Simulation summary

- Rh6GaAl5 (space group Cmmm), (021) surface, ending in half a plane of Rh over Al, Rh, Al, Rh, Al, Rh, Al, Rh and Al: r2SCAN work function Φ 4.6 eV
- Sc4BiSe2 (space group P21/m), Sb substituting for Bi, 1 in 4: HSE06 density of states N(E) averaged over approximately E_F ± 0.4 eV 0.455 states/eV per atom
- Heusler InMgNi2(111) surface (space group Fm-3m, no. 225), top layer Ni, then In: r2SCAN work function Φ 4.5 eV
- Ni3ZnAg2Cu9 (space group Cm): PET-OMat-S (machine-learned potential) average volume per atom 13 Å3/atom
- AsIn3O4 (space group P6_3, no. 173): SevenNet-0 (machine-learned potential) ΔE_f -1.1 eV/atom
- BaCuS3Sm (space group Cmcm, no. 63): r2SCAN + SOC intrinsic a-axis conductivity normalised by the relaxation time τ at 900 K 0.0024 ×10¹⁸ per Ω m s, σ_b/τ (undoped, 900 K) 0.00097 ×10¹⁸ per Ω m s, c-axis electrical conductivity per relaxation time σ/τ of the undoped material at 900 K 0.00095 ×10¹⁸ per Ω m s
- LaLiN4Th2 (space group Cmcm, no. 63): r2SCAN shifted to the HSE06 gap static index of refraction (electronic only) 2.65, high-frequency dielectric constant ε_∞ 7.01, refractive index at 589 nm 2.89, long-wavelength refractive-index anisotropy 0.174, birefringence Δn at 589 nm 0.348, lowest photon energy with direct absorption coefficient α_dir ≥ 1 μm⁻¹ 2.20 eV
- MnPd4(101) surface (space group I4/m, no. 87), top layer a half-occupied layer of Mn, then Pd: r2SCAN surface energy per unit area 1.8 J/m2
- Ag2SrY (space group P4/mmm, no. 123): r2SCAN reflectivity (450 nm) 40 %, reflectivity (550 nm) 36 %, reflectivity (633 nm) 40 %, reflectivity (650 nm) 45 %
- TiO2 (space group Pnma), electrons: HSE06 + SOC (S²σ/τ)_max at T = 300 K 14 ×10¹⁰ W/(m K² s), (S²σ/τ)_max at T = 600 K 32 ×10¹⁰ W/(m K² s), (S²σ/τ)_max at T = 900 K 45 ×10¹⁰ W/(m K² s)
- L12 Ir3Nb, biaxially strained by +2.25% in the (001) plane: PBEsol softest optical mode frequency at q = 0 (negative if unstable) 119.8 cm-1
- LaPdIn2 (space group Cmcm): r2SCAN mean La Bader volume 23.6 Å3, mean Pd Bader volume 23.5 Å3, mean In Bader volume 24.2 Å3
- SSc4Se5 (space group C2/m, no. 12), conduction electrons: r2SCAN + SOC (remark: The undoped crystal's own electrons and holes change the coefficient by 10 μV/K or more up to 10²⁰ per cm³ at 300 K, up to 10²⁰ at 600 K and up to 10²⁰ at 900 K, and the second set's often at heavier doping and lower temperature too. Those values hang on the overlap, and on giving electrons and holes the same relaxation time. r2SCAN can close a real gap. HSE06 gives these bands a gap of 0.40 eV) Seebeck coefficient at 900 K and a carrier concentration of 1e+18 cm⁻³ -27 uV/K, Seebeck coefficient at 900 K and a carrier concentration of 1e+19 cm⁻³ -30 uV/K, Seebeck coefficient at 900 K and a carrier concentration of 1e+20 cm⁻³ -57 uV/K, Seebeck coefficient at 900 K and a carrier concentration of 1e+21 cm⁻³ -38 uV/K
- D019 TiCo3 (space group P63/mmc): r2SCAN site-averaged Co spin moment (incl. induced contributions) 1.06 μ_B
- Ni3Pt(101) surface (space group I4/mmm, no. 139), top layer a half-occupied layer of Ni, then Ni and Pt: r2SCAN vertical relaxation of surface nickel (negative towards the centre of the slab) -0.24 Å
- Ba3Al2S6 (space group C2/c): HSE06 high-frequency dielectric constant ε_∞ 4.35, real part of the refractive index 2.09, linear birefringence 0.062, reflectance in the transparent region below the gap 0.124, electronic polarisability 37.0 Å³ per formula unit
- AlBa2InSe5 (space group Cmc2_1, no. 36): r2SCAN+rVV10 shifted to the HSE06 gap calculated onset energy in excess of the band gap E_g 0.16 eV, lowest photon energy with direct absorption coefficient α_dir ≥ 10 μm⁻¹ 3.06 eV, α_dir(589 nm) 0.23 per μm, η_max of an ideal 0.5 μm thick solar cell (direct transitions only) 17.0 %
- B2Ir3Sr (space group P6/mmm, no. 191): r2SCAN mean net atomic charge of Sr from Bader analysis 1.35 e, mean net atomic charge of Ir from Bader analysis -0.48 e, mean net atomic charge of B from Bader analysis 0.05 e
- Pb2GeF8 (space group C2/m): G0W0+BSE real part of the complex refractive index at 589 nm with excitonic effects 1.724
- wolframite-type MnMoO4: r2SCAN+U and HSE06 wavenumber of the most intense infrared band 551 cm-1, integrated IR intensity (strongest peak) 1850 km/mol, summed IR intensity ΣI_IR 6460 km/mol, highest polar longitudinal optical phonon frequency 875 cm-1
- perovskite KO3Ta, start: r²SCAN: GW (G0W0@r2SCAN) calculated bandgap 3.9 eV; vs lab value: band gap 3.6 eV (n-type)
- AmCl8K2 (space group C2/m, no. 12): r2SCAN+rVV10 hole effective mass at 12° from [101] 2.1 m0, hole effective mass at 6° from [10−1] 11 m0, effective mass of holes in the b direction 12 m0
- Bi2NaO6Os (space group R3, no. 146): r2SCAN site-averaged Os spin moment (incl. induced contributions) 2.83 μ_B
- AgMnSbCl6 (space group P-31c): r2SCAN+U+rVV10 total magnetic moment per atom 0.0 μB/atom